Calculated properties

1. Sc₆Au₂ON (space group Fm-3m): r²SCAN energy above hull 32 meV/atom, cohesive energy 5.39 eV/atom, states at Fermi level 0.91 per eV per atom, unenhanced Sommerfeld coefficient 21.5 mJ/(mol K²), density 6.91 g/cm³, formation energy with spin-orbit coupling -1.553 eV/atom
2. Be(OH)₂ (space group P2₁2₁2₁): r²SCAN vibrational entropy (50 K) 1.0 J/(mol K), vibrational entropy (100 K) 6.5 J/(mol K), vibrational entropy (200 K) 23.5 J/(mol K), vibrational entropy (298 K) 42.0 J/(mol K), vibrational entropy (600 K) 93.0 J/(mol K), vibrational entropy (1000 K) 141.5 J/(mol K) [experiment: standard entropy = 47 J/(mol K) (298 K)]
3. VWN (space group P31m): PBEsol+DMFT electronic heat capacity coefficient γ 6.864 mJ/(mol K²)
4. ZrNbGa (space group I4/mmm): PBEsol+DMFT electronic heat capacity coefficient γ 7.068 mJ/(mol K²)
5. Y₄BSeS₂ (space group I-4m2): r²SCAN energy above hull 54 meV/atom, cohesive energy 5.67 eV/atom, states at Fermi level 0.24 per eV per atom, unenhanced Sommerfeld coefficient 4.48 mJ/(mol K²), density 4.89 g/cm³
6. FeP (space group C2/m): PBEsol+DMFT electronic heat capacity coefficient γ 3.718 mJ/(mol K²)
7. Fe₃CoMn₂ (space group P4/mmm), at 2.5 GPa: PBEsol+DMFT electronic heat capacity coefficient γ 41.028 mJ/(mol K²)
8. LaY₃Sb₄ (space group Cmmm): r2SCAN+rVV10 energy above hull 12 meV/atom, cohesive energy 4.98 eV/atom, states at Fermi level 0.10 per eV per atom, unenhanced Sommerfeld coefficient 1.92 mJ/(mol K²), density 6.00 g/cm³, formation energy with spin-orbit coupling -1.424 eV/atom